Calculated properties

AgGdSi in No. 189 by DFT (r2SCAN) → free-carrier plasma frequency 1.02 eV, square root of the mean-square Fermi velocity 2.84 ×10⁵ m/s, ρ·λ 148 ×10⁻¹⁶ Ω m², plasma frequency along the direction where it is lowest 0.79 eV, plasma frequency along the direction where it is highest 1.37 eV, resistivity–mean free path product along the best axis 98.9 ×10⁻¹⁶ Ω m²
Ga₄Nb in No. 229, double counting: fixed, bands: pbesol, kelvin: 600 by PBEsol+DMFT at 600 K with a fixed double counting → magnetic-ion contribution to the states at the poorer edge of the DMFT gap (0 if there is no gap or a wide band sets it) 0.00 %
EuPo in No. 225 by WC → magnetic moment 3.49 μB/atom
Ir₃WTi₄ in No. 139 by DFT (r2SCAN) → superconducting gap Δ 0.093 meV, London magnetic penetration depth 60 nm, ξ 640 nm, γ (with electron-phonon mass enhancement) 14 mJ/(K² mol of formula units), D(E_F) including both spins 0.52 per eV per atom, plasma frequency 3.9 eV
Pd₅MgSc₂ in No. 55 by DFT (r2SCAN) → free-carrier plasma frequency 1.88 eV, square root of the mean-square Fermi velocity 3.13 ×10⁵ m/s, ρ·λ 50.3 ×10⁻¹⁶ Ω m², plasma frequency along the direction where it is lowest 1.63 eV, plasma frequency along the direction where it is highest 2.11 eV, resistivity–mean free path product along the best axis 40.7 ×10⁻¹⁶ Ω m²
UTh₂La₃N₆ in No. 12 by DFT (r2SCAN) → magnetic moment 0.00 μB/atom
tetragonal TiAl₃(112) grown on monoclinic HfO₂(10-1) by r2SCAN+rVV10 (remark: this method failed a lab check: work of separation) → work of separation 1.32 J m-2
Sb₂MoO₆ in No. 41 by optB88-vdW → calculated smallest direct gap 1.971 eV
K3Np2ZrS6 in C2/m by r2SCAN+rVV10 → formation enthalpy -1.87 eV per atom
Lu4O4Se3 in Amm2 by r2SCAN shifted to the HSE06 gap → static refractive index n(0) 2.81, ε_∞ 7.89, 589 nm refractive index 3.69, birefringence Δn at long wavelengths 1.360, birefringence Δn at 589 nm 3.101, direct absorption onset at α = 1 μm⁻¹ 2.26 eV
Fe₂Li₂Br₇ in No. 7 by r2SCAN+U+rVV10 → ⟨V_Bader⟩(Li) 4.1 Å^3, ⟨V_Bader⟩(Fe) 13.4 Å^3, ⟨V_Bader⟩(Br) 39.2 Å^3
Cr₂P₃O₁₂ in No. 167 by hybrid DFT (HSE06) → calculated band gap 0.10 eV
Ga₃In₂P₄As in No. 8, at a pressure of 6 GPa by DFT (PBEsol) (remark: doubtful) → CBM effective mass 0.32 m0
LaAsS in No. 62, Nb as a dilute alloying solute by DFT (r2SCAN) (remark: it replaces La; with a chemical potential of -4.53 eV for the replaced atom) → solution enthalpy referenced to the pure solute element 0.19 eV
C10H10N2NaO4ReS2 in P-1 by r2SCAN+rVV10 → elastic stiffness C24 0.0 GPa, elastic stiffness C25 1.7 GPa, elastic stiffness C26 1.7 GPa, elastic stiffness C34 -1.0 GPa, elastic stiffness C35 -1.9 GPa, elastic stiffness C36 1.0 GPa
Al₅CoPdSr in No. 44 by PET-OMat-S (machine-learned potential) → mean atomic volume 18.5 Å^3/atom